According to r2SCAN + SOC, electron carriers in RbZnBP$_2$O$_8$ [P$\bar{1}$, #2] has a thermoelectric power at 600 K and a carrier density of 1e+18 cm⁻³ of -510 μV/K, a thermoelectric power at 600 K and a carrier density of 1e+19 cm⁻³ of -314 μV/K and a thermoelectric power at 600 K and a carrier density of 1e+20 cm⁻³ of -136 μV/K. At the r2SCAN + SOC level, electron carriers in rubidium lanthanum tungstate (RbLaW$_2$O$_8$) [C2/m, #12] (remark: The electrons are so heavy that they may hop rather than move in bands, which the calculation assumes) shows a thermoelectric power at 600 K and a carrier density of 1e+18 cm⁻³ of -763 μV/K, a thermoelectric power at 600 K and a carrier density of 1e+19 cm⁻³ of -565 μV/K, a thermoelectric power at 600 K and a carrier density of 1e+20 cm⁻³ of -366 μV/K and a thermoelectric power at 600 K and a carrier density of 1e+21 cm⁻³ of -163 μV/K. At the HSE06 + SOC level, electron carriers in lutetium niobate (LuNbO$_4$) [C2/m, #12] shows a thermoelectric power at 600 K and a carrier density of 1e+18 cm⁻³ of -624 μV/K, a thermoelectric power at 600 K and a carrier density of 1e+19 cm⁻³ of -426 μV/K, a thermoelectric power at 600 K and a carrier density of 1e+20 cm⁻³ of -234 μV/K and a thermoelectric power at 600 K and a carrier density of 1e+21 cm⁻³ of -74 μV/K. At the r2SCAN + SOC level, electron carriers in SrPtGe [P2$_1$3, #198] (remark: The undoped crystal's own electrons and holes change the coefficient by 10 μV/K or more up to 10²¹ per cm³ at 300 K, up to 10²¹ at 600 K and up to 10²¹ at 900 K, and the second set's often at heavier doping and lower temperature too. Those values, of which some even have their sign reversed, hang on the overlap, and on giving electrons and holes the same relaxation time. HSE06 gives these bands no gap) shows a thermoelectric power at 600 K and a carrier density of 1e+18 cm⁻³ of 14 μV/K, a thermoelectric power at 600 K and a carrier density of 1e+19 cm⁻³ of 14 μV/K, a thermoelectric power at 600 K and a carrier density of 1e+20 cm⁻³ of 14 μV/K and a thermoelectric power at 600 K and a carrier density of 1e+21 cm⁻³ of 13 μV/K. According to r2SCAN + SOC, holes in Sc$_2$Pt$_3$Si$_2$ [Pbam, #55] (remark: The undoped crystal's own electrons and holes change the coefficient by 10 μV/K or more up to 10²¹ per cm³ at 300 K, up to 10²¹ at 600 K and up to 10²¹ at 900 K, and the second set's often at heavier doping and lower temperature too. Those values hang on the overlap, and on giving electrons and holes the same relaxation time. HSE06 gives these bands no gap) has a thermoelectric power at 600 K and a carrier density of 1e+18 cm⁻³ of 12 μV/K, a thermoelectric power at 600 K and a carrier density of 1e+19 cm⁻³ of 12 μV/K, a thermoelectric power at 600 K and a carrier density of 1e+20 cm⁻³ of 12 μV/K and a thermoelectric power at 600 K and a carrier density of 1e+21 cm⁻³ of 10 μV/K. According to HSE06 + SOC, electrons in Ta2NiRuSn2 [I-42d] has a thermoelectric power at 600 K and a carrier density of 1e+18 cm⁻³ of -563 μV/K, a thermoelectric power at 600 K and a carrier density of 1e+19 cm⁻³ of -383 μV/K, a thermoelectric power at 600 K and a carrier density of 1e+20 cm⁻³ of -197 μV/K and a thermoelectric power at 600 K and a carrier density of 1e+21 cm⁻³ of -67 μV/K. According to r2SCAN + SOC, holes in HgSnS [P2$_1$/m, #11] (remark: The undoped crystal's own electrons and holes change the coefficient by 10 μV/K or more up to 10²⁰ per cm³ at 300 K, up to 10²⁰ at 600 K and up to 10²⁰ at 900 K, and the second set's often at heavier doping and lower temperature too. Those values hang on the overlap, and on giving electrons and holes the same relaxation time. r2SCAN can close a real gap. HSE06 gives these bands no gap) has a thermoelectric power at 600 K and a carrier density of 1e+18 cm⁻³ of 49 μV/K, a thermoelectric power at 600 K and a carrier density of 1e+19 cm⁻³ of 53 μV/K, a thermoelectric power at 600 K and a carrier density of 1e+20 cm⁻³ of 78 μV/K and a thermoelectric power at 600 K and a carrier density of 1e+21 cm⁻³ of 37 μV/K. According to r2SCAN + SOC, holes in L12 LuAl$_3$ (remark: The undoped crystal's own electrons and holes change the coefficient by 10 μV/K or more up to 10²¹ per cm³ at 300 K, up to 10²¹ at 600 K and up to 10²¹ at 900 K, and the second set's often at heavier doping and lower temperature too. Those values, of which some even have their sign reversed, hang on the overlap, and on giving electrons and holes the same relaxation time. r2SCAN can close a real gap. HSE06 gives these bands no gap) has a thermoelectric power at 600 K and a carrier density of 1e+18 cm⁻³ of 0 μV/K, a thermoelectric power at 600 K and a carrier density of 1e+19 cm⁻³ of 0 μV/K, a thermoelectric power at 600 K and a carrier density of 1e+20 cm⁻³ of 0 μV/K and a thermoelectric power at 600 K and a carrier density of 1e+21 cm⁻³ of 0 μV/K. According to r2SCAN + SOC, holes in uranium oxytetrafluoride (UOF$_4$) [R3m, #160] (remark: The holes are so heavy that they may hop rather than move in bands, which the calculation assumes) has a thermoelectric power at 600 K and a carrier density of 1e+18 cm⁻³ of 867 μV/K, a thermoelectric power at 600 K and a carrier density of 1e+19 cm⁻³ of 669 μV/K, a thermoelectric power at 600 K and a carrier density of 1e+20 cm⁻³ of 470 μV/K and a thermoelectric power at 600 K and a carrier density of 1e+21 cm⁻³ of 270 μV/K. At the r2SCAN + SOC level, electron carriers in beta-silver telluride [P2$_1$/c, #14] (remark: The undoped crystal's own electrons and holes change the coefficient by 10 μV/K or more up to 10¹⁹ per cm³ at 300 K, up to 10¹⁹ at 600 K and up to 10²⁰ at 900 K, and the second set's often at heavier doping and lower temperature too. Those values, of which some even have their sign reversed, hang on the overlap, and on giving electrons and holes the same relaxation time. r2SCAN can close a real gap. HSE06 gives these bands a gap of 0.03 eV) shows a thermoelectric power at 600 K and a carrier density of 1e+18 cm⁻³ of 2 μV/K, a thermoelectric power at 600 K and a carrier density of 1e+19 cm⁻³ of -15 μV/K and a thermoelectric power at 600 K and a carrier density of 1e+20 cm⁻³ of -46 μV/K. At the r2SCAN + SOC level, electron carriers in KLiPO$_3$F·H$_2$O [P2$_1$/c, #14] shows a thermoelectric power at 600 K and a carrier density of 1e+18 cm⁻³ of -506 μV/K, a thermoelectric power at 600 K and a carrier density of 1e+19 cm⁻³ of -310 μV/K and a thermoelectric power at 600 K and a carrier density of 1e+20 cm⁻³ of -134 μV/K. At the HSE06 + SOC level, electron carriers in Ag$_4$TeO$_5$ [I4/m, #87] shows a thermoelectric power at 600 K and a carrier density of 1e+18 cm⁻³ of -491 μV/K, a thermoelectric power at 600 K and a carrier density of 1e+19 cm⁻³ of -296 μV/K and a thermoelectric power at 600 K and a carrier density of 1e+20 cm⁻³ of -124 μV/K.